Calculated properties

Sc2Ni3Pd3 [Pmmm] by DFT (r2SCAN) => μ_0M_s 0.10 T, electron spin polarisation at εF -72 %
Ni₇Ti [P6̄m2] by DFT (r2SCAN) => μ_0M_s 0.32 T, electron spin polarisation at εF -76 %
Eu2As6O11 [P1] by DFT (r2SCAN) => μ_0M_s 0.55 T
AmNa₂Se₃ [C2/m] by r2SCAN+rVV10 => μ_0M_s 0.38 T, electron spin polarisation at εF 100 %
FeHf₆Si₂ [P6̄2m] by DFT (r2SCAN) => μ_0M_s 0.16 T, electron spin polarisation at εF -22 %
Cl₆KNa₂Np [R3] by r2SCAN+rVV10 => μ_0M_s 0.17 T
LaCu3Pd4O12 [Im-3] by DFT (r2SCAN) => μ_0M_s 0.18 T, electron spin polarisation at εF -11 %
CeK₄Pu₃S₈ [R3̄m] by r2SCAN+rVV10 => μ_0M_s 0.43 T
Cl₁₅CoPa₆ [Im3̄m] by r2SCAN+U+rVV10 => μ_0M_s 0.036 T
Fe₂O₁₂P₃ [R3̄c] by r2SCAN+U => μ_0M_s 0.62 T, electron spin polarisation at εF -100 %
H₂Li₃O₉P₂V [C2/m] by r2SCAN+U => μ_0M_s 0.14 T
RbSSeU [R3m] by r2SCAN+rVV10 => μ_0M_s 0.29 T, electron spin polarisation at εF 100 %